{"compound": "WMo₂S₅Te", "space_group": "P3m1", "method": "rev-vdW-DF2", "cell volume [Å³]": 170.2, "number of formula units Z": 1}
{"compound": "Cd₅SeTe₄", "space_group": "Imm2", "method": "LDA", "cell volume V [Å³]": 638.7, "number of formula units Z": 2}
{"compound": "V-Re compound V₃Re", "space_group": "Fm3̄m", "method": "PBEsol", "conventional cell volume (Z = 4) [Å³]": 211.2}
{"compound": "Ce-Ga compound CeGa₆", "space_group": "P4/nbm", "method": "r²SCAN", "unit-cell volume [Å³]": 278.9, "number of formula units Z": 2}
{"compound": "BaNi5P2", "space_group": "Immm", "method": "r²SCAN", "unit cell volume (Z = 2) [Å³]": 233.8}
{"compound": "BaInSe₂Br", "space_group": "C222₁", "method": "r²SCAN+rVV10", "cell volume V (Z = 4) [Å³]": 676.2}
{"compound": "Zr-Ru-Sn compound Zr₄Ru₅Sn", "space_group": "P4/mmm", "method": "r²SCAN", "volume of the conventional unit cell [Å³]": 171.4, "number of atoms in the cell": 10, "volume per atom [Å³]": 17.14}
{"compound": "KMn₂SbSe", "space_group": "I4mm", "method": "r²SCAN+rVV10", "volume of the conventional unit cell [Å³]": 259.5, "number of formula units Z": 2}